PBEsol predicts that trigonal Hf3MoAl2 (space group P-3m1, No. 164) has a G_VRH of 62.41 GPa, a VRH-averaged elastic modulus E of 163.3 GPa, a c11 of 249.3 GPa, a c12 of 106.5 GPa, a c13 of 75.41 GPa and a c33 of 263.2 GPa.

PET-OMat-S+D3(BJ) (machine-learned potential) predicts that monoclinic ordered KAl0.5Ga0.5Se2 (space group C2, No. 5) has a G_VRH of 11.09 GPa, a VRH-averaged elastic modulus E of 27.83 GPa, a maximum zone-centre vibrational frequency of the computational cell of 379.9 cm^-1, a ΔE_mix vs. C2/c KGaSe2 and C2/c KAlSe2 of 1.938 meV atom⁻¹, a Poisson's ratio (Hill) of 0.255 and a longitudinal sound speed in the polycrystalline material of 3.082 km/s.

MACE-MPA-0 (machine-learned potential) gives tetragonal CoCu3 (space group I4/mmm, No. 139) a G_VRH of 58.27 GPa, a VRH-averaged elastic modulus E of 153.7 GPa, a c11 of 175.8 GPa, a c12 of 125.2 GPa, a c13 of 121.0 GPa and a c33 of 185.6 GPa.

MACE-MPA-0+D3(BJ) (machine-learned potential) gives monoclinic ordered KSi0.5Ge0.5H3 (space group Pm, No. 6) a G_VRH of 8.59 GPa, a VRH-averaged elastic modulus E of 21.70 GPa, a Poisson's ratio (Hill) of 0.263, a longitudinal sound speed in the polycrystalline material of 3.742 km/s, a v_t (polycrystal) of 2.121 km/s and a Debye temperature Θ_D from the average sound velocity of 278.1 K.

WC gives cubic GaNbO4 (space group F-43m, No. 216) a G_VRH of 15.35 GPa, a VRH-averaged elastic modulus E of 43.48 GPa, a c11 of 99.67 GPa, a c12 of 80.91 GPa and a c44 of 21.34 GPa.

SevenNet-l3i5 (machine-learned potential) gives MgMoMn2B4 (space group Pmmm) a G_VRH of 92.33 GPa, a VRH-averaged elastic modulus E of 237.3 GPa, a Poisson's ratio (Hill) of 0.285, a longitudinal sound speed in the polycrystalline material of 7.236 km/s, a v_t (polycrystal) of 3.967 km/s and a Debye temperature Θ_D from the average sound velocity of 618.1 K.

GFN1-xTB (tight binding) gives orthorhombic Al6P5As (space group C222, No. 21) a G_VRH of 36.49 GPa, a VRH-averaged elastic modulus E of 93.15 GPa, a Poisson's ratio (Hill) of 0.277 and a hardness (Vickers, empirical estimate) of 5.509 GPa.

MACE-MPA-0 (machine-learned potential) gives monoclinic BaCuAgO2 (space group C2/c, No. 15) a G_VRH of 15.76 GPa, a VRH-averaged elastic modulus E of 42.89 GPa, a maximum zone-centre vibrational frequency of the computational cell of 564.9 cm^-1, a ΔE_mix vs. I41/amd BaCu2O2 and I41/amd BaAg2O2 of -6.668 meV atom⁻¹, a Poisson's ratio (Hill) of 0.361 and a longitudinal sound speed in the polycrystalline material of 3.419 km/s.

MACE-MPA-0 (machine-learned potential) predicts that tetragonal AgScGeO4 (space group I-4, No. 82) has a G_VRH of 16.65 GPa, a VRH-averaged elastic modulus E of 44.90 GPa, a c11 of 66.19 GPa, a c12 of 35.34 GPa, a c13 of 42.24 GPa and a c33 of 76.19 GPa.

PET-OMAD-S (machine-learned potential) gives TiMoSi2 (space group Pmm2) a G_VRH of 80.68 GPa, a VRH-averaged elastic modulus E of 209.3 GPa, a Poisson's ratio (Hill) of 0.297, a longitudinal sound speed in the polycrystalline material of 6.920 km/s, a v_t (polycrystal) of 3.718 km/s and a Debye temperature Θ_D from the average sound velocity of 510.1 K.

PET-OMat-S (machine-learned potential) gives orthorhombic Nb6MoW2Pt3 (space group Immm, No. 71) a G_VRH of 38.98 GPa, a VRH-averaged elastic modulus E of 110.1 GPa, a Poisson's ratio (Hill) of 0.413, a longitudinal sound speed in the polycrystalline material of 4.489 km/s, a v_t (polycrystal) of 1.730 km/s and a Debye temperature Θ_D from the average sound velocity of 226.8 K.

PBEsol gives orthorhombic LaWO4 (space group Cmmm, No. 65) a G_VRH of 50.04 GPa, a VRH-averaged elastic modulus E of 136.9 GPa, a Poisson's ratio (Hill) of 0.368, a longitudinal sound speed in the polycrystalline material of 5.650 km/s, a v_t (polycrystal) of 2.580 km/s and a Debye temperature Θ_D from the average sound velocity of 357.2 K.

SevenNet-l3i5 (machine-learned potential) predicts that Ba3SrZn3Cl14 (space group P31m) has a G_VRH of 10.87 GPa, a VRH-averaged elastic modulus E of 29.18 GPa, a c11 of 40.64 GPa, a c12 of 25.19 GPa, a c13 of 25.01 GPa and a c33 of 45.28 GPa.

PET-OMAD-S (machine-learned potential) predicts that In5P4Sb (space group Cm) has a G_VRH of 27.12 GPa, a VRH-averaged elastic modulus E of 70.41 GPa, a Poisson's ratio (Hill) of 0.298, a hardness (Vickers, empirical estimate) of 4.096 GPa, a longitudinal sound speed in the polycrystalline material of 4.323 km/s and a v_t (polycrystal) of 2.319 km/s.

PET-MAD-S 1.6 (machine-learned potential) gives RaMg2SeS2 (space group Immm) a G_VRH of 30.31 GPa, a VRH-averaged elastic modulus E of 75.88 GPa, a Poisson's ratio (Hill) of 0.252, a longitudinal sound speed in the polycrystalline material of 4.466 km/s, a v_t (polycrystal) of 2.573 km/s and a Debye temperature Θ_D from the average sound velocity of 289.9 K.

EAM (force field) predicts that TaCo5 (space group P-62m) has a G_VRH of 70.80 GPa, a VRH-averaged elastic modulus E of 190.6 GPa, a c11 of 291.2 GPa, a c12 of 171.5 GPa, a c13 of 151.7 GPa and a c33 of 326.5 GPa.

PET-OMat-S (machine-learned potential) predicts that Mg3Pt3Al2 (space group Immm) has a G_VRH of 50.47 GPa, a VRH-averaged elastic modulus E of 129.1 GPa, a Poisson's ratio (Hill) of 0.279, a longitudinal sound speed in the polycrystalline material of 4.232 km/s, a v_t (polycrystal) of 2.344 km/s and a Debye temperature Θ_D from the average sound velocity of 307.9 K.

PBEsol gives monoclinic ordered Al0.75In0.25P (space group Cm, No. 8) a G_VRH of 40.51 GPa, a VRH-averaged elastic modulus E of 104.2 GPa, a maximum zone-centre vibrational frequency of the computational cell of 432.8 cm^-1, a ΔE_mix vs. P63mc InP and P63mc AlP of 13.94 meV atom⁻¹, a Poisson's ratio (Hill) of 0.286 and a hardness (Vickers, empirical estimate) of 6.117 GPa.

PET-OMAD-S (machine-learned potential) predicts that rhombohedral MgSiO3 (space group R3c, No. 161) has a G_VRH of 146.2 GPa, a VRH-averaged elastic modulus E of 362.3 GPa, a c11 of 468.9 GPa, a c12 of 157.6 GPa, a c13 of 118.1 GPa and a c33 of 375.5 GPa. Measurements on MgSiO3 (enstatite, orthorhombic pyroxene) find a shear modulus of 75.7 GPa (298 K, isotropic average). Measurements on MgSiO3 (phase not stated) find a Young's modulus of 90 GPa (ceramic).

SevenNet-l3i5 (machine-learned potential) predicts that monoclinic ordered HfSi0.5Ge1.5N4 (space group C2/m, No. 12) has a G_VRH of 110.0 GPa, a VRH-averaged elastic modulus E of 276.9 GPa, a maximum zone-centre vibrational frequency of the computational cell of 789.8 cm^-1, a ΔE_mix vs. R-3m Si3Ge3N8 and R-3m Hf3Ge3N8 of 90.78 meV atom⁻¹, a Poisson's ratio (Hill) of 0.259 and a longitudinal sound speed in the polycrystalline material of 6.648 km/s.

MACE-MPA-0 (machine-learned potential) predicts that tetragonal ordered TiPtCuIn0.5Al0.5 (space group P-4m2, No. 115) has a G_VRH of 45.31 GPa, a VRH-averaged elastic modulus E of 123.8 GPa, a c11 of 240.8 GPa, a c12 of 65.46 GPa, a c13 of 148.3 GPa and a c33 of 186.2 GPa.

MACE-MPA-0 (machine-learned potential) gives Mn4PdNi (space group Amm2) a G_VRH of 57.15 GPa, a VRH-averaged elastic modulus E of 142.0 GPa, a Poisson's ratio (Hill) of 0.242, a longitudinal sound speed in the polycrystalline material of 4.396 km/s, a v_t (polycrystal) of 2.564 km/s and a Debye temperature Θ_D from the average sound velocity of 367.3 K.

PBEsol predicts that cubic Zn2SiSe4 (space group Fd-3m, No. 227) has a G_VRH of 22.89 GPa, a VRH-averaged elastic modulus E of 62.31 GPa, a c11 of 90.53 GPa, a c12 of 67.01 GPa, a c44 of 35.66 GPa and a Poisson's ratio (Hill) of 0.361.

PET-OMat-S (machine-learned potential) gives orthorhombic Pt5PdCo6 (space group Immm, No. 71) a G_VRH of 95.77 GPa, a VRH-averaged elastic modulus E of 237.6 GPa, a maximum zone-centre vibrational frequency of the computational cell of 233.9 cm^-1, a Poisson's ratio (Hill) of 0.241, a longitudinal sound speed in the polycrystalline material of 4.351 km/s and a v_t (polycrystal) of 2.543 km/s.

PBEsol predicts that tetragonal NbAs (space group I41md, No. 109) has a G_VRH of 96.81 GPa, a VRH-averaged elastic modulus E of 245.6 GPa, a c11 of 292.3 GPa, a c12 of 153.1 GPa, a c13 of 120.7 GPa and a c33 of 237.0 GPa.

MACE-MPA-0 (machine-learned potential) predicts that orthorhombic Ge5SiC (space group Imm2, No. 44) has a G_VRH of 33.22 GPa, a VRH-averaged elastic modulus E of 87.42 GPa, a Poisson's ratio (Hill) of 0.316 and a hardness (Vickers, empirical estimate) of 5.016 GPa.

PET-OMat-S (machine-learned potential) predicts that tetragonal Rb2GeBr2I2 (space group I4/mmm, No. 139) has a G_VRH of 6.02 GPa, a VRH-averaged elastic modulus E of 15.72 GPa, a c11 of 33.10 GPa, a c12 of 6.34 GPa, a c13 of 5.30 GPa and a c33 of 22.73 GPa.

PET-OMat-S (machine-learned potential) gives Sn6S2Se3Te (space group C2/m) a G_VRH of 18.72 GPa, a VRH-averaged elastic modulus E of 46.98 GPa, a Poisson's ratio (Hill) of 0.255, a longitudinal sound speed in the polycrystalline material of 3.182 km/s, a v_t (polycrystal) of 1.825 km/s and a Debye temperature Θ_D from the average sound velocity of 198.6 K.

SevenNet-l3i5 (machine-learned potential) gives tetragonal Sr2FeO2Cl2 (space group I4/mmm, No. 139) a G_VRH of 26.04 GPa, a VRH-averaged elastic modulus E of 66.78 GPa, a c11 of 120.6 GPa, a c12 of 65.72 GPa, a c13 of 26.31 GPa and a c33 of 49.64 GPa.

EAM (force field) gives Ta5Ni (space group P4/mmm) a G_VRH of 58.30 GPa, a VRH-averaged elastic modulus E of 156.8 GPa, a c11 of 210.2 GPa, a c12 of 148.2 GPa, a c13 of 141.9 GPa and a c33 of 232.1 GPa.

MACE-MPA-0 (machine-learned potential) predicts that Ti2VMo2 (space group R-3m) has a G_VRH of 41.90 GPa, a VRH-averaged elastic modulus E of 115.5 GPa, a c11 of 211.7 GPa, a c12 of 115.1 GPa, a c13 of 136.9 GPa and a c33 of 231.2 GPa.

PET-OMat-S (machine-learned potential) predicts that tetragonal TaWCr2 (space group P4/mmm, No. 123) has a G_VRH of 94.78 GPa, a VRH-averaged elastic modulus E of 251.9 GPa, a c11 of 364.9 GPa, a c12 of 217.9 GPa, a c13 of 153.3 GPa and a c33 of 429.2 GPa.